AlB5P6 (Amm2); GFN1-xTB (tight binding); volume of the unit cell 422.6 Å³; number of formula units Z 2; volume per atom 17.61 Å³
C12H16CdN2S8 (C2/m); r2SCAN+D3(BJ); volume of the unit cell (78 atoms) 1058 Å³
CoRh (R-3m); PBE; volume of the unit cell (hexagonal axes, Z = 3) 77.24 Å³
Na7Cd (Fm-3m); r2SCAN; volume of the unit cell 1064 Å³; number of atoms in the cell 32; volume per atom 33.24 Å³
NaPbI3 (Pm-3m); PBEsol; volume of the unit cell (Z = 1) 238.4 Å³
CoVGe2 (P4/nmm); r2SCAN; volume of the unit cell 107.5 Å³; number of atoms in the cell 8
Sc3SnS2 (C2/m); PBEsol; volume of the unit cell (Z = 2) 229.6 Å³
CrBaO3 (P63/mmc); r2SCAN+rVV10; volume of the unit cell (Z = 2) 134.7 Å³
NbTiGe4 (F222); PBEsol; volume of the unit cell 376.6 Å³; number of atoms in the cell 24
SnGeTe4 (P-42c); MACE-MPA-0 (machine-learned potential); volume of the unit cell 444.8 Å³; number of atoms in the cell 12
ReBe3O3N2H (Pm); r2SCAN+rVV10; volume of the unit cell 307.6 Å³; number of atoms in the cell 40
cubic antiperovskite Ca3GeO (Pm-3m); LDA; volume of the unit cell 97.62 Å³; number of atoms in the cell 5
Zn5Au5Pr2 (Pmmm); r2SCAN+rVV10; volume of the unit cell 225.8 Å³; number of atoms in the cell 12; volume per atom 18.82 Å³
Ga5AlSi6P6 (Cm); r2SCAN+D4; volume of the unit cell 721.6 Å³; number of formula units Z 2
Mn2OF2 (Pna21); r2SCAN+U; volume of the unit cell 247.2 Å³; number of formula units Z 4
Zn2SeTe (P-4m2); PBE; volume of the unit cell 105.5 Å³; number of formula units Z 1
GaRhCa4 (C2/c); r2SCAN; volume of the unit cell 687.6 Å³; number of formula units Z 4
L10 CoNi; CHGNet 0.3.0 (machine-learned potential); volume of the unit cell (Z = 1) 21.57 Å³
V2O3F3 (P1); r2SCAN+U; volume of the unit cell 295.0 Å³; number of formula units Z 3
TaNbN2 (Imm2); MACE-MPA-0 (machine-learned potential); volume of the unit cell 174.7 Å³; number of formula units Z 4
rock-salt SnP (Fm-3m); PBEsol; volume of the unit cell (8 atoms) 167.7 Å³
CuSrN (P4/mmm); r2SCAN+rVV10; volume of the unit cell 52.38 Å³; number of atoms in the cell 3
LuCs2BrF4 (P4/mmm); r2SCAN+rVV10; volume of the unit cell 198.1 Å³; number of formula units Z 1; volume per atom 24.76 Å³
LaYGa2 (P4/mmm); rMS-RPBEl; volume of the unit cell 99.31 Å³; number of formula units Z 1
AcOF (R-3m); r2SCAN; volume of the unit cell (hexagonal axes, Z = 6) 319.7 Å³
AlNa3AsP (C2/m); PET-OMAD-S+D3(BJ) (machine-learned potential) (remark: doubtful: it relaxed to a cell whose proportions differ from the given one's by over 8%); volume of the unit cell (24 atoms) 506.1 Å³; volume per atom 21.09 Å³
CsReN2S (Pbcm); r2SCAN; volume of the unit cell (Z = 4) 519.2 Å³
In2CuAsTe2 (I-4m2); vdW-DF2; volume of the unit cell 406.0 Å³; number of formula units Z 2; volume per atom 33.83 Å³
Sn3CdGeTe3Se2 (P3m1); r2SCANh; volume of the unit cell 303.9 Å³; number of formula units Z 1
Ba4Zn3HgAs4 (P1); HSE06; volume of the unit cell 351.5 Å³; number of formula units Z 1
SnNiMg2 (P63/mmc); r2SCAN; volume of the unit cell (Z = 2) 145.0 Å³; volume per atom 18.13 Å³
Ti3HfN5 (Cmcm); PBEsol; volume of the unit cell 358.6 Å³; number of formula units Z 4